{"compound": "Li3LaI6", "space_group": "C2, #5", "method": "r2SCAN+rVV10", "electron effective mass for density of states calculations [m₀]": 34, "effective density of states in the conduction band at room temperature [per cm³]": 5e+21, "splitting between the lowest and second-lowest conduction bands [eV]": 0.01, "effective mass (holes) [m₀]": 1.7, "hole density-of-states effective mass [m₀]": 2.6, "effective DOS N_v (T = 300 K) [per cm³]": 1.1e+20}
{"compound": "Rb2KCo2F7", "space_group": "Imm2", "method": "r2SCAN+U", "electron effective mass for density of states calculations [m₀]": 47, "effective density of states in the conduction band at room temperature [per cm³]": 8.1e+21, "energy separation to the next conduction band of the same spin [eV]": 0.00, "effective mass (holes) [m₀]": 27, "hole density-of-states effective mass [m₀]": 22, "effective DOS N_v (T = 300 K) [per cm³]": 2.5e+21}
{"compound": "La2Zr2O5Se2", "space_group": "I4/mmm, #139", "method": "r2SCAN", "electron effective mass for density of states calculations [m₀]": 2.1, "effective density of states in the conduction band at room temperature [per cm³]": 7.5e+19, "splitting between the lowest and second-lowest conduction bands [eV]": 0.01, "effective mass (holes) [m₀]": 0.70, "hole density-of-states effective mass [m₀]": 2.3, "effective DOS N_v (T = 300 K) [per cm³]": 9e+19}
{"compound": "SiBr2Cl2", "space_group": "C2/c, #15", "method": "r2SCAN+rVV10", "electron effective mass for density of states calculations [m₀]": 0.79, "effective density of states in the conduction band at room temperature [per cm³]": 1.8e+19, "splitting between the lowest and second-lowest conduction bands [eV]": 0.54, "effective mass (holes) [m₀]": 4.3, "hole density-of-states effective mass [m₀]": 7.9, "effective DOS N_v (T = 300 K) [per cm³]": 5.6e+20}
{"compound": "Ca3Hf2ZrN6", "space_group": "C2/m, #12", "method": "r2SCAN", "electron effective mass for density of states calculations [m₀]": 0.84, "effective density of states in the conduction band at room temperature [per cm³]": 1.9e+19, "splitting between the lowest and second-lowest conduction bands [eV]": 1.26, "effective mass (holes) [m₀]": 0.51, "hole density-of-states effective mass [m₀]": 0.87, "effective DOS N_v (T = 300 K) [per cm³]": 2e+19}
{"compound": "Cs2Co3F8", "space_group": "C2/m, #12", "method": "r2SCAN+U", "electron effective mass for density of states calculations [m₀]": 18, "effective density of states in the conduction band at room temperature [per cm³]": 1.9e+21, "energy separation to the next conduction band of the same spin [eV]": 0.00, "E_CBM(opposite spin) − E_CBM [eV]": 0.20, "effective mass (holes) [m₀]": 8.8, "hole density-of-states effective mass [m₀]": 4.6}
{"compound": "K2CuRhBr6", "space_group": "Fm-3m, #225", "method": "r2SCAN+rVV10", "electron effective mass for density of states calculations [m₀]": 0.74, "effective density of states in the conduction band at room temperature [per cm³]": 1.6e+19, "splitting between the lowest and second-lowest conduction bands [eV]": 2.12, "effective mass (holes) [m₀]": 0.63, "hole density-of-states effective mass [m₀]": 5.7, "effective DOS N_v (T = 300 K) [per cm³]": 3.4e+20}
{"compound": "NH4Fe(SO4)2·2H2O", "space_group": "P1, #1", "method": "r2SCAN+U+rVV10", "electron effective mass for density of states calculations [m₀]": 13, "effective density of states in the conduction band at room temperature [per cm³]": 1.2e+21, "energy separation to the next conduction band of the same spin [eV]": 0.06, "E_CBM(opposite spin) − E_CBM [eV]": 3.63, "effective mass (holes) [m₀]": 9.3, "hole density-of-states effective mass [m₀]": 6.4}